Simulation summary

Q: What does r²SCAN+rVV10 give for I4/mcm Co2B(110) on P63mc CdSe(10-10)?
A: The shortest nearest-neighbor distance across the interface is 2.34 Å and the potential step due to the interface dipole is -0.20 eV.

Task: estimate the r²SCAN+rVV10 result for Fm-3m Au(100) on Pm-3m BaSnO3(100).
Answer: shortest nearest-neighbor distance across the interface 2.60 Å and potential step due to the interface dipole 0.261 eV